DFT results

Within r2SCAN with HSE06 band edges, interstitial H in Ca2Al2O5 (Ima2) is found to have a transition level above valence band (+1/-1) of 2.85 eV and a transition level below conduction band (+1/-1) of 2.45 eV.